Calculated properties

compound & symmetry & system & functional & result \\
\hline
Ta$_{5}$Ru intermetallic & Cmmm, orthorhombic & (010) surface plane, film 13.7 angstroms in thickness & DFT (r2SCAN) & nearest-neighbor distance averaged over all atoms 2.745 Å; slab thickness between the outermost nuclei 11.42 Å; shortest nearest-neighbor distance 2.668 Å \\
Ta$_{5}$Mo intermetallic & P4/mmm, tetragonal & (110) surface plane, film 6.9 angstroms in thickness & DFT (r2SCAN) & nearest-neighbor distance averaged over all atoms 2.758 Å; slab thickness between the outermost nuclei 4.566 Å; shortest nearest-neighbor distance 2.701 Å \\
HfSiO$_{4}$ & I4$_{1}$/amd, tetragonal & under uniaxial strain of +1% in the [001] direction, other dimensions fixed & hybrid DFT (HSE06) & nearest-neighbor distance averaged over all atoms 1.707 Å; shortest Hf nearest-neighbour distance 2.111 Å; distance from Hf to its farthest first-shell neighbor 2.266 Å \\
ordered Ga$_{0.4}$Al$_{0.6}$N & Imm2, orthorhombic & [001]–[100] shear strain: +6.75% & hybrid DFT (HSE06) & nearest-neighbor distance averaged over all atoms 1.881 Å; shortest Al nearest-neighbour distance 1.865 Å; distance from Al to its farthest first-shell neighbor 1.925 Å \\
ordered LaTa$_{0.5}$Nb$_{0.5}$O$_{4}$ & P2, monoclinic & [100]–[010] shear strain: +2.25% & hybrid DFT (HSE06) & nearest-neighbor distance averaged over all atoms 1.993 Å; shortest Nb nearest-neighbour distance 1.838 Å; distance from Nb to its farthest first-shell neighbor 2.267 Å \\
ordered In$_{0.4}$Ga$_{0.6}$P$_{0.8}$As$_{0.2}$ (100) & Imm2, orthorhombic & film 4.0 angstroms in thickness & DFT (PBEsol) & nearest-neighbor distance averaged over all atoms 2.367 Å; slab thickness between the outermost nuclei 2.881 Å; shortest nearest-neighbor distance 2.282 Å \\
SrIn5 & P6/mmm & (10-10) surface, 13.4 Å film & DFT (r2SCAN) & nearest-neighbor distance averaged over all atoms 3.113 Å; slab thickness between the outermost nuclei 11.95 Å; shortest nearest-neighbor distance 2.991 Å \\
WFe3Si2 & P4/mmm & +1.5% uniaxial strain along [100], other dimensions held & DFT (r2SCAN) & nearest-neighbor distance averaged over all atoms 2.395 Å; shortest Fe nearest-neighbour distance 2.338 Å; distance from Fe to its farthest first-shell neighbor 2.758 Å \\
lanthanum aluminum oxide LaAlO$_{3}$ & Pm$\bar{3}$m, cubic & keeping the LaTiO$_{3}$ lattice & DFT (PBEsol) & nearest-neighbor distance averaged over all atoms 2.115 Å; average of the 6 shortest interatomic distances from the Al site 1.953 Å \\
NiCu$_{4}$Al$_{2}$ intermetallic & Cm, monoclinic & (010) surface plane, film 7.1 angstroms in thickness & DFT (r2SCAN) & nearest-neighbor distance averaged over all atoms 2.450 Å; slab thickness between the outermost nuclei 5.519 Å; shortest nearest-neighbor distance 2.364 Å \\
nickel phosphide Ni$_{3}$P & Cmcm, orthorhombic & (001) surface plane, film 9.9 angstroms in thickness & DFT (r2SCAN) & nearest-neighbor distance averaged over all atoms 2.199 Å; slab thickness between the outermost nuclei 8.730 Å; shortest nearest-neighbor distance 2.155 Å \\
Mn$_{2}$Ga$_{5}$ intermetallic & P4/mbm, tetragonal & (001) biaxial strain, ε$_{∥}$ = -4.5%, ε$_{⊥}$ = 0 & DFT (r2SCAN) & nearest-neighbor distance averaged over all atoms 2.529 Å; shortest Mn nearest-neighbour distance 2.526 Å; distance from Mn to its farthest first-shell neighbor 2.693 Å \\
CaTi2O4 & Cmcm & +3% shear strain between [100] and [001] & DFT (r2SCAN) & nearest-neighbor distance averaged over all atoms 2.046 Å; shortest O nearest-neighbour distance 1.966 Å; distance from O to its farthest first-shell neighbor 2.415 Å \\
mercury nitride HgN$_{2}$ & C2/m, monoclinic & (010) surface plane, film 8.7 angstroms in thickness & DFT (PBEsol) & nearest-neighbor distance averaged over all atoms 1.812 Å; shortest nearest-neighbor distance 1.100 Å \\
niobium carbide Nb$_{3}$C$_{2}$ & R$\bar{3}$c, rhombohedral & (0001) surface plane, film 15.0 angstroms in thickness & DFT (r2SCAN) & nearest-neighbor distance averaged over all atoms 2.133 Å; slab thickness between the outermost nuclei 14.18 Å; shortest nearest-neighbor distance 2.031 Å \\
sodium indium oxide Na$_{5}$InO$_{4}$ & Pmmn, orthorhombic & (010) surface plane, film 11.4 angstroms in thickness & hybrid DFT (HSE06) & nearest-neighbor distance averaged over all atoms 2.157 Å; slab thickness between the outermost nuclei 10.86 Å; shortest nearest-neighbor distance 2.032 Å \\